| Crystal | Space group | Theory | Result |
|---|---|---|---|
| Ag3CuSc2 | P4mm | r2SCAN | Vzz at the Cu nucleus -1.99 ×10²¹ V/m²; (Vxx − Vyy)/Vzz at the Cu site 0.00; modulus of the copper nuclear quadrupole coupling e²Qq/h 10.6 MHz; Cu NQR frequency ν_NQR (highest line) 5.30 MHz |
| YBS3O12 | C2/c | r2SCAN | Vzz at the Y nucleus -7.17 ×10²¹ V/m²; (Vxx − Vyy)/Vzz at the Y site 0.97; Vzz at the B nucleus 0.48 ×10²¹ V/m²; (Vxx − Vyy)/Vzz at the B site 0.66; modulus of the boron nuclear quadrupole coupling e²Qq/h 0.471 MHz; B NQR frequency ν_NQR (highest line) 0.252 MHz |
| Y2CoGe4 | Amm2 | r2SCAN | Vzz at the Co nucleus -1.63 ×10²¹ V/m²; (Vxx − Vyy)/Vzz at the Co site 0.82; modulus of the cobalt nuclear quadrupole coupling e²Qq/h 16.6 MHz; Co NQR frequency ν_NQR (highest line) 3.30 MHz |
| InAu2PdBa8 | P2/m | r2SCAN | Vzz at the Pd nucleus -4.01 ×10²¹ V/m²; (Vxx − Vyy)/Vzz at the Pd site 0.23; modulus of the palladium nuclear quadrupole coupling e²Qq/h 64.0 MHz; Pd NQR frequency ν_NQR (highest line) 19.0 MHz; Vzz at the In nucleus 9.04 ×10²¹ V/m²; (Vxx − Vyy)/Vzz at the In site 0.94 |
| AuCuSe4 | P2_1/m | r2SCAN | Vzz at the Cu nucleus -1.67 ×10²¹ V/m²; (Vxx − Vyy)/Vzz at the Cu site 0.23; modulus of the copper nuclear quadrupole coupling e²Qq/h 8.90 MHz; Cu NQR frequency ν_NQR (highest line) 4.49 MHz |
| La3NTeSe | P2_1/m | r2SCAN+rVV10 | Vzz at the Se nucleus -3.12 ×10²¹ V/m²; (Vxx − Vyy)/Vzz at the Se site 0.54 |
| C16H16NOP | P2_1 | r2SCAN+rVV10 | Vzz at the N nucleus -5.76 ×10²¹ V/m²; (Vxx − Vyy)/Vzz at the N site 0.09; modulus of the nitrogen nuclear quadrupole coupling e²Qq/h 2.85 MHz; N NQR frequency ν_NQR (highest line) 2.20 MHz |
| TbBr | R-3m | r2SCAN+rVV10 | Vzz at the Br nucleus 2.57 ×10²¹ V/m²; (Vxx − Vyy)/Vzz at the Br site 0.00; modulus of the bromine nuclear quadrupole coupling e²Qq/h 19.2 MHz; Br NQR frequency ν_NQR (highest line) 9.61 MHz |
| PbSrRb2Sb2 | Ibam | r2SCAN+rVV10 | Vzz at the Rb nucleus -1.94 ×10²¹ V/m²; (Vxx − Vyy)/Vzz at the Rb site 0.76; modulus of the rubidium nuclear quadrupole coupling e²Qq/h 6.27 MHz; Rb NQR frequency ν_NQR (highest line) 3.42 MHz; Vzz at the Sr nucleus 2.37 ×10²¹ V/m²; (Vxx − Vyy)/Vzz at the Sr site 0.39 |
| Cs3Hg2CdBr9 | P-3m1 | r2SCAN+rVV10 | Vzz at the Cd nucleus 0.20 ×10²¹ V/m²; (Vxx − Vyy)/Vzz at the Cd site 0.00 |
| C12H11Cl3N3Ru | P-1 | r2SCAN+rVV10 | Vzz at the Ru nucleus -24.2 ×10²¹ V/m²; (Vxx − Vyy)/Vzz at the Ru site 0.32; modulus of the ruthenium nuclear quadrupole coupling e²Qq/h 269 MHz; Ru NQR frequency ν_NQR (highest line) 79.1 MHz |
| In2Ni4Y2Ca | C2/m | r2SCAN | Vzz at the Ca nucleus -2.78 ×10²¹ V/m²; (Vxx − Vyy)/Vzz at the Ca site 0.17; modulus of the calcium nuclear quadrupole coupling e²Qq/h 2.74 MHz; Ca NQR frequency ν_NQR (highest line) 0.585 MHz; Vzz at the Y nucleus -4.73 ×10²¹ V/m²; (Vxx − Vyy)/Vzz at the Y site 0.92 |
| Al2InTlCl8 | R-3 | r2SCAN+rVV10 | Vzz at the Tl nucleus -7.57 ×10²¹ V/m²; (Vxx − Vyy)/Vzz at the Tl site 0.00; Vzz at the In nucleus 0.58 ×10²¹ V/m²; (Vxx − Vyy)/Vzz at the In site 0.00; modulus of the indium nuclear quadrupole coupling e²Qq/h 10.8 MHz; In NQR frequency ν_NQR (highest line) 1.79 MHz |
| Al2NiZr3N | Fd-3m | r2SCAN | Vzz at the Zr nucleus -4.60 ×10²¹ V/m²; (Vxx − Vyy)/Vzz at the Zr site 0.30; modulus of the zirconium nuclear quadrupole coupling e²Qq/h 19.6 MHz; Zr NQR frequency ν_NQR (highest line) 5.77 MHz; Vzz at the Ni nucleus -2.17 ×10²¹ V/m²; (Vxx − Vyy)/Vzz at the Ni site 0.00 |
| InPt6Zr | P4/mmm | r2SCAN | Vzz at the Zr nucleus -0.31 ×10²¹ V/m²; (Vxx − Vyy)/Vzz at the Zr site 0.00; modulus of the zirconium nuclear quadrupole coupling e²Qq/h 1.31 MHz; Zr NQR frequency ν_NQR (highest line) 0.394 MHz; Vzz at the In nucleus 1.64 ×10²¹ V/m²; (Vxx − Vyy)/Vzz at the In site 0.00 |
| NbAg3Se4 | P-43m | r2SCAN+rVV10 | Vzz at the Ag nucleus -4.22 ×10²¹ V/m²; (Vxx − Vyy)/Vzz at the Ag site 0.00; Vzz at the Nb nucleus 0.00 ×10²¹ V/m²; Vzz at the Se nucleus -4.07 ×10²¹ V/m²; (Vxx − Vyy)/Vzz at the Se site 0.00 |
| Ca2InAlS5 | Cmc21 | r2SCAN | Vzz at the In nucleus 2.59 ×10²¹ V/m²; (Vxx − Vyy)/Vzz at the In site 0.26; modulus of the indium nuclear quadrupole coupling e²Qq/h 48.3 MHz; In NQR frequency ν_NQR (highest line) 8.00 MHz; Vzz at the Al nucleus -1.38 ×10²¹ V/m²; (Vxx − Vyy)/Vzz at the Al site 0.65 |
| Ta2Fe3Si | P63/mmc | r2SCAN | Vzz at the Ta nucleus -9.50 ×10²¹ V/m²; (Vxx − Vyy)/Vzz at the Ta site 0.00; modulus of the tantalum nuclear quadrupole coupling e²Qq/h 728 MHz; Ta NQR frequency ν_NQR (highest line) 156 MHz; Vzz at the Fe nucleus -2.66 ×10²¹ V/m²; (Vxx − Vyy)/Vzz at the Fe site 0.85 |
| ZrCuAgSe3 | P2_1/m | r2SCAN | Vzz at the Ag nucleus 8.31 ×10²¹ V/m²; (Vxx − Vyy)/Vzz at the Ag site 0.03; Vzz at the Cu nucleus -0.79 ×10²¹ V/m²; (Vxx − Vyy)/Vzz at the Cu site 0.54; modulus of the copper nuclear quadrupole coupling e²Qq/h 4.22 MHz; Cu NQR frequency ν_NQR (highest line) 2.21 MHz |
| Sc2TlKS4 | P-6m2 | r2SCAN | Vzz at the Sc nucleus 0.47 ×10²¹ V/m²; (Vxx − Vyy)/Vzz at the Sc site 0.00; modulus of the scandium nuclear quadrupole coupling e²Qq/h 2.48 MHz; Sc NQR frequency ν_NQR (highest line) 0.532 MHz |
| β-FeNaO2 | - | r2SCAN+U | Vzz at the Na nucleus -0.67 ×10²¹ V/m²; (Vxx − Vyy)/Vzz at the Na site 0.46; modulus of the sodium nuclear quadrupole coupling e²Qq/h 1.69 MHz; Na NQR frequency ν_NQR (highest line) 0.876 MHz; Vzz at the Fe nucleus 0.69 ×10²¹ V/m²; (Vxx − Vyy)/Vzz at the Fe site 0.84 |
| Sn4NbTa | I4/mcm | r2SCAN | Vzz at the Ta nucleus -30.6 ×10²¹ V/m²; (Vxx − Vyy)/Vzz at the Ta site 0.00; modulus of the tantalum nuclear quadrupole coupling e²Qq/h 2345 MHz; Ta NQR frequency ν_NQR (highest line) 503 MHz; Vzz at the Nb nucleus -8.43 ×10²¹ V/m²; (Vxx − Vyy)/Vzz at the Nb site 0.00 |
| Sr2MgIr2Ga | Ibam | r2SCAN | Vzz at the Sr nucleus 0.56 ×10²¹ V/m²; (Vxx − Vyy)/Vzz at the Sr site 0.06; modulus of the strontium nuclear quadrupole coupling e²Qq/h 4.14 MHz; Sr NQR frequency ν_NQR (highest line) 0.690 MHz; Vzz at the Mg nucleus 0.26 ×10²¹ V/m²; (Vxx − Vyy)/Vzz at the Mg site 0.32 |
| Rh2RuLa4 | C2/m | r2SCAN | Vzz at the Ru nucleus -6.67 ×10²¹ V/m²; (Vxx − Vyy)/Vzz at the Ru site 0.90; modulus of the ruthenium nuclear quadrupole coupling e²Qq/h 74.2 MHz; Ru NQR frequency ν_NQR (highest line) 20.0 MHz; Vzz at the Rh nucleus -12.7 ×10²¹ V/m²; (Vxx − Vyy)/Vzz at the Rh site 0.70 |
| C9H16O5S | P2_1 | r2SCAN+rVV10 | Vzz at the S nucleus -24.5 ×10²¹ V/m²; (Vxx − Vyy)/Vzz at the S site 0.64; modulus of the sulfur nuclear quadrupole coupling e²Qq/h 41.2 MHz; S NQR frequency ν_NQR (highest line) 21.9 MHz |
| InMg6Ba2 | C2/m | r2SCAN | Vzz at the Ba nucleus -3.57 ×10²¹ V/m²; (Vxx − Vyy)/Vzz at the Ba site 0.93; modulus of the barium nuclear quadrupole coupling e²Qq/h 20.4 MHz; Ba NQR frequency ν_NQR (highest line) 11.6 MHz; Vzz at the In nucleus -8.65 ×10²¹ V/m²; (Vxx − Vyy)/Vzz at the In site 0.56 |
| Al4Ni4Ca3 | I-43m | r2SCAN | Vzz at the Ca nucleus -5.69 ×10²¹ V/m²; (Vxx − Vyy)/Vzz at the Ca site 0.00; modulus of the calcium nuclear quadrupole coupling e²Qq/h 5.62 MHz; Ca NQR frequency ν_NQR (highest line) 1.20 MHz; Vzz at the Ni nucleus -0.11 ×10²¹ V/m²; (Vxx − Vyy)/Vzz at the Ni site 0.00 |
| Cu2Al2TeS3 | C2 | r2SCAN | Vzz at the Cu nucleus 1.68 ×10²¹ V/m²; (Vxx − Vyy)/Vzz at the Cu site 0.33; modulus of the copper nuclear quadrupole coupling e²Qq/h 8.91 MHz; Cu NQR frequency ν_NQR (highest line) 4.54 MHz; Vzz at the Al nucleus 0.37 ×10²¹ V/m²; (Vxx − Vyy)/Vzz at the Al site 0.79 |
| W2La3N6 | I4/mmm | r2SCAN | Vzz at the W nucleus 35.6 ×10²¹ V/m²; (Vxx − Vyy)/Vzz at the W site 0.00 |
| CaMg30NbO32 | P4/mmm | r2SCAN | Vzz at the Ca nucleus -3.21 ×10²¹ V/m²; (Vxx − Vyy)/Vzz at the Ca site 0.00; modulus of the calcium nuclear quadrupole coupling e²Qq/h 3.16 MHz; Ca NQR frequency ν_NQR (highest line) 0.678 MHz; Vzz at the Nb nucleus -8.38 ×10²¹ V/m²; (Vxx − Vyy)/Vzz at the Nb site 0.00 |
| RaHAt | P4/nmm | r2SCAN+rVV10 | Vzz at the At nucleus 4.33 ×10²¹ V/m²; (Vxx − Vyy)/Vzz at the At site 0.00 |
| SnAuBiTe3 | P2_1/m | r2SCAN+rVV10 | Vzz at the Bi nucleus 3.02 ×10²¹ V/m²; (Vxx − Vyy)/Vzz at the Bi site 0.52; modulus of the bismuth nuclear quadrupole coupling e²Qq/h 30.8 MHz; Bi NQR frequency ν_NQR (highest line) 5.02 MHz; Vzz at the Sn nucleus 6.35 ×10²¹ V/m²; (Vxx − Vyy)/Vzz at the Sn site 0.64 |